| compound | symmetry | theory | onset energy of fast electron-initiated impact ionization (G0W0) [eV] | calculated E$_{g}$ (G0W0, as used in the ionization rates) [eV] | onset energy of fast impact ionization for holes (G0W0) [eV] | hot-electron lifetime 15 eV above the conduction band edge (G0W0) [fs] |
|---|---|---|---|---|---|---|
| orthorhombic Mg$_{2}$CdO$_{3}$ | Immm | G0W0 from r2SCAN | 12.17 | 4.09 | 17.5 | 3.51 |
| orthorhombic ScSbTe$_{3}$ | Pnma | G0W0 from r2SCAN | 3.4 | 1.09 | 3.3 | 0.42 |